DFT results

| compound | space group | functional | result |
|---|---|---|---|
| WCo7 | #187 | r2SCAN | mean on site force constant (W) 214 N/m; mean on site force constant (Co) 155 N/m |
| C2H2N8O3Pb | #15 | r2SCAN+rVV10 | mean on site force constant (Pb) 68 N/m; mean on site force constant (C) 822 N/m; mean on site force constant (O) 385 N/m; mean on site force constant (N) 633 N/m; mean on site force constant (H) 266 N/m |